melt-quenched amorphous Ge₀.₅S₀.₃₄Ga₀.₁₆ by r2SCAN+rVV10 (remark: a learned potential made the glass) => harmonic vibrational heat capacity per unit mass at 100 K 0.242 J g⁻¹ K⁻¹, harmonic vibrational heat capacity per unit mass at 150 K 0.315 J g⁻¹ K⁻¹, harmonic vibrational heat capacity per unit mass at 200 K 0.355 J g⁻¹ K⁻¹, harmonic vibrational heat capacity per unit mass at 250 K 0.378 J g⁻¹ K⁻¹, harmonic vibrational heat capacity per unit mass at 300 K 0.392 J g⁻¹ K⁻¹, harmonic vibrational heat capacity per unit mass at 400 K 0.406 J g⁻¹ K⁻¹
melt-quenched amorphous Te₀.₇₂Ge₀.₁₈Se₀.₁ by r2SCAN+rVV10 (remark: a learned potential made the glass; this method failed its lab check; its conductivities tend to be low) => Allen-Feldman thermal conductivity at 300 K 0.125 W/mK, thermal diffusivity a (T = 300 K) 0.109 mm²/s
AuRhS₂ [C2/c] by r2SCAN => hole mass parallel to the c-axis 0.20 m_0, hole effective mass along the b axis 2.7 m_0, hole effective mass perpendicular to the bc plane 8.2 m_0
NbWB₂ [P1̄] by PBEsol+DMFT => maximum long-time d-shell magnetic moment in the paramagnetic phase 0.059 μB, largest instantaneous d-electron local moment 1.677 μB, effective mass enhancement 1.030
Ge2VSe4 [R-3m] by r2SCAN+rVV10 => shortest Ge–Se distance 2.53 Å, shortest V–Se distance 2.56 Å
half-Heusler HfRhSb [F-43m] by r2SCAN => ion-clamped dielectric constant 14.6, vibrational part of the static dielectric constant 6.02, refractive index 3.82, optical birefringence 0.000, R (below E_g) 0.342, clamped-ion polarisability 12.0 Å³ per formula unit
Y3RhPt2 [Cmmm] by r2SCAN => average volume per atom 20.7 A^3/atom
Mg2Ga [R32], (10-10) surface, 6.2 Å film by HSE12 => work function φ 3.53 eV
HfCuGaAl [Pmmm] by LDA => E_f -0.41 eV atom⁻¹
Mg2CuZn [Cmcm] by r2SCAN => average volume per atom 16.5 A^3/atom
Na₃Cr₂SbS₆ [C2/m] by HSE06 => calculated minimum direct band gap 1.37 eV, calculated fundamental gap including spin–orbit effects 1.30 eV
BaCaLaBiO₆ [P1̄] by r2SCAN => calculated minimum direct band gap 2.78 eV, calculated fundamental gap including spin–orbit effects 2.49 eV